Computed values

We ran the study of adsorption in HSE06+D4 (starting from r²SCAN+rVV10's structures) on an orthorhombic Bi₄S₃Se₃(010) slab (Pmc2₁) (remark: at this coverage) and found that its HSE06+D4 adsorption energy of hydrogen is 0.64 eV.
When a trigonal Mg₂O₃Zn(101̄2) slab (P3̄m1) is calculated with the study of adsorption in HSE06+D4 (starting from r²SCAN's structures) (remark: at this coverage), the HSE06+D4 adsorption energy of hydrogen is 1.384 eV.